Computed values

With r2SCAN meta-GGA, we obtain for MgAl2O4 spinel [Fd-3m] a magnetic moment per formula unit of 0.00 μB.

With r²SCAN+U, we obtain for KLi$_{3}$Cu$_{4}$F$_{12}$ [C2/m, #12] a magnetic moment per formula unit of 0.00 μB.

With r2SCAN meta-GGA, we obtain for orthorhombic Pa3PuN7 [Cmcm] a magnetic moment per formula unit of 0.00 μB.

With r2SCAN meta-GGA, we obtain for Ni2Co3Pd2 [C2/m] a magnetic moment per formula unit of 7.86 μB.

Calculations on manganese phosphide [P6$_{3}$/mmc, #194] with r2SCAN meta-GGA yield a magnetic moment per formula unit of 0.00 μB.

Calculations on Mn(OH)F [P$\bar{3}$m1, #164] with r²SCAN+U+rVV10 (remark: the magnetic order is undecided) yield a magnetic moment per formula unit of 0.00 μB.

With DFT (PBE), we obtain for Y$_{6}$Ni$_{2}$Cd [Immm, #71] a magnetic moment per formula unit of 0.00 μB.

With DFT-LDA, we obtain for Y$_{2}$MnCuSi$_{4}$ [Amm2, #38] (remark: another spin order may be lower) a magnetic moment per formula unit of 1.02 μB.

Calculations on Bi$_{2}$FeAlO$_{6}$ [Fm$\bar{3}$m, #225] with TPSS (remark: another spin order may be lower) yield a magnetic moment per formula unit of 3.59 μB.

Calculations on Fe$_{2}$CoPtNi$_{2}$ [P4mm, #99] with HISS (remark: another spin order may be lower) yield a magnetic moment per formula unit of 10.25 μB.

Calculations on Sr2CeWS6 [P4/mmm] with r2SCAN meta-GGA (remark: doubtful) yield a magnetic moment per formula unit of 0.09 μB.

With r²SCAN+U, we obtain for V4O9 [Cmmm] a magnetic moment per formula unit of 2.00 μB.